DFT results

trigonal K₃Li₂HgF₉ in No. 164 | DFT-r2SCAN | in-plane (ab) hole effective mass 3.8 m0
monoclinic OsO₂F₃ in No. 7 | r²SCAN+rVV10 | hole mass along an axis tilted 6° from [101] 38 m0 | b-axis hole effective mass 44 m0
monoclinic zirconium tetrabromide in No. 13 | r²SCAN+rVV10 | b-axis hole effective mass 1.4 m0 | hole mass along an axis tilted 2° from [101] 1.4 m0 | hole mass along an axis tilted 3° from [101̄] 22 m0
trigonal Cs₃BiV₂O₈ in No. 164 | DFT-r2SCAN | in-plane (ab) hole effective mass 4.7 m0
tetragonal Cu₂MgSiTe₄ in No. 121 | r²SCAN+rVV10 | in-plane (ab) hole effective mass 0.55 m0 | mh* along c 0.49 m0
monoclinic Li₂Ba₂CeS₅ in No. 12 | DFT-r2SCAN | effective hole mass along a direction tilted 13° from the normal to the a–b plane 1.7 m0 | b-axis hole effective mass 3.0 m0 | hole mass 13° off the a-axis 4.1 m0
rhombohedral La₂ZnHfO₆ in No. 148 | DFT-r2SCAN | in-plane (ab) hole effective mass 1.3 m0 | mh* along c 1.3 m0
rhombohedral KGdTeSe in No. 160 | r²SCAN+rVV10 | in-plane (ab) hole effective mass 0.51 m0 | mh* along c 3.4 m0
triclinic Sr₂CoTeO₆ in No. 2 | r²SCAN+U | hole mass along an axis tilted 18° from [11̄0] 2.5 m0 | effective hole mass along a direction tilted 23° from the normal to the a–b plane 3.6 m0 | hole mass along an axis tilted 17° from [111̄] 4.9 m0
monoclinic Na₂Pd(SeO₃)₂ in No. 12 | DFT-r2SCAN | b-axis hole effective mass 3.4 m0
Li2CuPdO4 in P2/m | DFT-r2SCAN | hole mass along an axis tilted 3° from [101] 3.1 m0 | b-axis hole effective mass 3.5 m0 | hole mass along an axis tilted 7° from [101̄] 22 m0
triclinic C₃H₅N₉ in No. 2 | r²SCAN+rVV10 | effective hole mass mh parallel to [110] 2.8 m0 | hole mass along an axis tilted 9° from [11̄0] 12 m0
Cd2ZnSe3 in Imm2 | r²SCAN+rVV10 | a-axis hole mass mh,a 0.38 m0 | mh* along c 0.77 m0 | b-axis hole effective mass 1.5 m0
TlGaGeF6 in C2 | DFT-r2SCAN | b-axis hole effective mass 6.1 m0 | m* of holes at 6° from the c-axis 8.5 m0 | hole effective mass at 6 degrees from the direction perpendicular to the bc plane 15 m0
tetragonal CsCd₄As₃ in No. 123 | r²SCAN+rVV10 | in-plane (ab) hole effective mass 0.82 m0 | mh* along c 0.58 m0
tetragonal Ra₃Sc₂O₅F₂ in No. 139 | DFT-r2SCAN | in-plane (ab) hole effective mass 1.5 m0
monoclinic Ba₂TiSe₅ in No. 14 | r²SCAN+rVV10 | hole mass 2° off the a-axis 1.0 m0 | b-axis hole effective mass 1.3 m0 | effective hole mass along a direction tilted 2° from the normal to the a–b plane 20 m0
tetragonal LuAg₅F₈ in No. 82 | DFT-r2SCAN | in-plane (ab) hole effective mass 3.7 m0
MnGe2Cl6 in C2/m | r²SCAN+U+rVV10 | b-axis hole effective mass 2.0 m0 | effective hole mass along a direction tilted 28° from the normal to the a–b plane 2.3 m0 | hole mass along an axis tilted 2° from [101] 5.9 m0
Mg14ZnNiO16 in P4/mmm | r²SCAN+U | in-plane (ab) hole effective mass 15 m0 | mh* along c 0.76 m0
orthorhombic CsSr₂BiO₅ in No. 71 | DFT-r2SCAN | b-axis hole effective mass 1.9 m0 | mh* along c 6.8 m0 | a-axis hole mass mh,a 9.9 m0
CaTi4(PO4)6 in R-3 | DFT-r2SCAN | in-plane (ab) hole effective mass 21 m0 | mh* along c 12 m0
monoclinic C₁₀H₁₈N₂O₃ in No. 4 | r²SCAN+rVV10 | b-axis hole effective mass 3.3 m0 | hole mass along an axis tilted 9° from [101̄] 25 m0
triclinic C₂₈H₂₈N₂O₄ in No. 2 | r²SCAN+rVV10 | m* of holes at 12° from the c-axis 3.8 m0 | hole effective mass at 19 degrees from the direction perpendicular to the bc plane 7.7 m0 | mh* (9° from b*) 18 m0